crystal, symmetry, theory, result
NdPt3Be2, Cmmm, r2SCAN meta-GGA, K0 160 GPa
orthorhombic Ge1 Ir1 Ni14, "Amm2, No. 38", r2SCAN meta-GGA, magnetic moment at the Ir site 0.36 Bohr magnetons